Calculations on Mn$_{3}$ReO$_{6}$ (P1, No. 1) with r²SCAN+U yield a Mn 3d electron count per atom (filled states) of 5.2, a band center ε_3d − E$_{F}$ of occupied Mn states of -3.67 eV, a Re 5d electron count per atom (filled states) of 4.1, a band center ε_5d − E$_{F}$ of occupied Re states of -6.05 eV, an O 2p electron count per atom (filled states) of 5.1 and a band center ε_2p − E$_{F}$ of occupied O states of -5.02 eV.

With r2SCAN meta-GGA, we obtain for La$_{12}$ZnSn$_{3}$ (P4/mmm, No. 123) a Sn 5s electron count per atom (filled states) of 1.3, a band center ε_5s − E$_{F}$ of occupied Sn states of -7.10 eV, a Sn 5p electron count per atom (filled states) of 2.8 and a band center ε_5p − E$_{F}$ of occupied Sn states of -1.87 eV.